DFT results

HSE06+D3(BJ) run on hexagonal Nb3VTe8 in #187 finished: magnetic moment = 3.77 μB/formula unit
r²SCAN+rVV10 run on monoclinic Mg4MnSe5 in #8 finished: magnetic moment = 0.00 μB/formula unit
HSE06+D3 run on InO(OH) in Pmn21 finished: magnetic moment = 0.00 μB/formula unit
r²SCAN run on monoclinic Zn5Te4Se in #5 finished: magnetic moment = 0.00 μB/formula unit
r²SCAN run on cubic Co8Fe4AlSi3 in #221 (remark: another spin order may be lower) finished: magnetic moment = 23.00 μB/formula unit
vdW-DF-cx run on cubic La3Se4 in #220 finished: magnetic moment = 0.00 μB/formula unit
GGA-PBEsol run on orthorhombic MnAg3 in #65 (remark: not the ground state) finished: magnetic moment = 4.06 μB/formula unit
GGA-PBEsol run on α′-FeCo finished: magnetic moment = 4.51 μB/formula unit
r²SCAN+D4 run on LiAuCl2 in P63/mmc finished: magnetic moment = 0.00 μB/formula unit
HSEsol run on tetragonal CrCoPt6 in #99 finished: magnetic moment = 0.00 μB/formula unit
GGA-PBEsol run on LiVO3 in R3c finished: magnetic moment = 0.00 μB/formula unit
PBEsol+SOC run on tetragonal Sr2MnSnO6 in #87 (remark: other calculations of this phase find no net moment) finished: magnetic moment = 3.00 μB/formula unit
GGA-PBEsol run on TiIrCoCu in Pmmm (remark: another spin order may be lower) finished: magnetic moment = 0.65 μB/formula unit
AM05 run on MnCo2Ge in Fm-3m finished: magnetic moment = 5.00 μB/formula unit
r²SCAN run on monoclinic Sc7Hf12TiMo4N24 in #5 finished: magnetic moment = 0.00 μB/formula unit
r²SCAN run on monoclinic CaRuPb2O6 in #14 finished: magnetic moment = 2.0 μB/formula unit
r²SCAN+rVV10 run on orthorhombic Cd31NbTe24Se8 in #35 (remark: the magnetic order is undecided) finished: magnetic moment = 2.97 μB/formula unit
r²SCAN run on tetragonal Fe2RhP in #82 finished: magnetic moment = 5.21 μB/formula unit
r²SCAN run on orthorhombic BiSc6Se4 in #63 finished: magnetic moment = 0.00 μB/formula unit
r²SCAN+rVV10 run on CsLiSiTe3 in C2221 finished: magnetic moment = 0.00 μB/formula unit
GGA-PBE run on monoclinic CrFe2As6 in #10 (remark: other calculations of this phase find no net moment) finished: magnetic moment = 2.00 μB/formula unit
GGA-PBE run on CaCl2 in Pnma finished: magnetic moment = 0.00 μB/formula unit
r²SCAN+rVV10 run on triclinic NiV2F12 in #2 finished: magnetic moment = 2.00 μB/formula unit
HSE run on monoclinic copper germanium selenide (Cu2GeSe3) in #9 finished: magnetic moment = 0.00 μB/formula unit